Computed values

Q: What does r2SCAN meta-GGA give for Co$_{2}$MnSe$_{3}$ in I$\bar{4}$m2, no. 119?
A: The unit-cell volume is 268.7 Å³ and the number of atoms in the cell is 12.

Q: What does r2SCAN meta-GGA give for Y$_{7}$Ir$_{16}$SbO$_{48}$ in P$\bar{3}$1m, no. 162?
A: The unit cell volume (72 atoms) is 884.9 Å³.

Q: What does r2SCAN meta-GGA give for InB in Immm, no. 71?
A: The unit cell volume is 139.2 Å³ and the number of atoms in the cell is 8.

Q: What does rSCAN give for AuGa2 in Fm-3m?
A: The volume of the unit cell (12 atoms) is 227.8 Å³ and the volume per atom is 18.98 Å³.